According to r2SCAN+rVV10, Hg3Li4Pb (P4/mmm) has a magnetic moment per atom of 0.00 μ_B/atom.
According to r2SCAN+rVV10, As3Na2S2Zr3 (I4/mmm) has a magnetic moment per atom of 0.00 μ_B/atom.
According to PBE+D3, GdPdBi (F-43m) (remark: in its own antiferromagnetic order) has a magnetic moment per atom of 0.00 μ_B/atom.
According to r2SCAN+U+rVV10, MoOBr2 (P42/mcm) has a magnetic moment per atom of 0.00 μ_B/atom.